Pd3H2 (space group R-3c) | DFT-r2SCAN | volume of the unit cell (hexagonal axes, 30 atoms): 302.7 Å³
AlGa3O8Rb4 (space group P-4m2) | SevenNet-0+D3(BJ) (machine-learned potential) | unit cell volume: 287.0 Å³ | number of atoms in the cell: 16
OsS2Si2 (space group P21/c) | DFT-r2SCAN | volume of the conventional unit cell: 161.1 Å³ | number of atoms in the cell: 10
As2Ca2CsK (space group P4mm) | PET-OMAD-S+D3(BJ) (machine-learned potential) | volume of the conventional unit cell: 193.5 Å³ | number of formula units Z: 1
AgH4NaPd (space group P42/mmc) | SevenNet-l3i5 (machine-learned potential) (remark: doubtful: it relaxed to a cell whose proportions differ from the given one's by over 8%) | volume of the unit cell (14 atoms): 166.2 Å³ | volume per atom: 11.87 Å³
Ca7FNaO31W8 (space group P1) | r2SCANh | conventional cell volume: 620.6 Å³ | number of formula units Z: 1
Fe5NiO8 (space group R-3m) | DFT-PBE (remark: not the ground state; doubtful) | cell volume (hexagonal axes): 413.8 Å³ | number of atoms in the cell: 42
ordered BaSe0.5Te0.5 (space group P4/mmm) | DFT-HSE06 | unit cell volume (4 atoms): 160.8 Å³
BaCr3O6 (space group C2/m) | PBE+U | unit cell volume (Z = 2): 284.4 Å³ | volume per atom: 14.22 Å³
AgPt3Cu2Al3 (space group Pmm2) | DFT-r2SCAN | unit cell volume: 149.4 Å³ | number of formula units Z: 1
As2FeTi2V (space group Immm) | DFT-r2SCAN | volume of the conventional unit cell (Z = 2): 175.7 Å³
Cu2Pt2Ti (space group I4/mmm) | MACE-MPA-0 (machine-learned potential) | unit-cell volume (10 atoms): 143.5 Å³